Formula; Symmetry; Case; Theory; Remark; Result
ordered Ba2.5Ca0.5Mg2(110) surface; P4/mmm; film thickness 12.2 Å; r2SCAN; -; surface formation energy 0.4 J/m2
AlGaCuAu; F-43m; -; r2SCAN; -; "D(E) averaged from about 0.2 eV below to about 0.2 eV above EF 0.405 states/eV per atom; mean magnitude of the group velocity on the Fermi surface 8.842 10⁵ m/s"
TiPaAlO6; P-31c; -; r2SCAN; -; "unsigned quadrupole coupling constant (QCC) of O 1.49 MHz; highest O NQR frequency 0.418 MHz"
Y2BaGeN4; Cmcm; -; r2SCAN shifted to the HSE06 gap; -; "theoretical offset of the absorption onset above the band gap 0.44 eV; absorption threshold for vertical transitions at α = 10 μm⁻¹ 3.45 eV; α at 589 nm (direct transitions only) 0.34 per μm; η_max of an ideal 0.5 μm thick solar cell (direct transitions only) 14.2 %"
SnAg2SbBi2; Cm; -; PET-MAD-S 1.6 (machine-learned potential); "doubtful: it relaxed to a cell whose proportions differ from the given one's by over 8%; without LO-TO splitting"; highest phonon wavenumber at q = 0 (without LO–TO splitting) 130 cm-1
Mg2BO3F; Pnma; Mg vacancy defect, 4c site (0.13, 0.25, 0.57), most favorable growth conditions for this defect; r2SCAN with HSE06 band edges; further charges may be stable; defect formation energy at mid-gap 0.26 eV
PtAg3Br2Cl6; C2/m; -; r2SCAN+rVV10; -; ΔHf -0.6 eV per atom
WPt12In3; P4/mmm; -; r2SCAN; -; theoretical Eg (with SOC) 0.00 eV
Al2GaTa; I4/mmm; -; r2SCAN; -; "3p-projected electron count per Al site in the occupied bands 2.1; EF-referenced center of mass of the occupied Al 3p partial DOS -4.24 eV"
HfCoSi; Pnma; +2.4% biaxial strain in the (001) plane; r2SCAN; doubtful; strain energy Es 15.32 meV atom⁻¹
KNaPo; Pnma; -; r2SCAN+rVV10 shifted to the HSE06 gap; -; "refractive index n (λ → ∞) 2.22; high-frequency dielectric constant ε∞ 4.94; RI at 589 nm 2.56; birefringence Δn at long wavelengths 0.022; optical anisotropy Δn (589 nm) 0.062; absorption threshold for vertical transitions at α = 1 μm⁻¹ 2.04 eV"
Ca3Cu2Cd2P4; P-3m1; -; PET-OMAD-S (machine-learned potential); -; ΔHf -0.7 eV per atom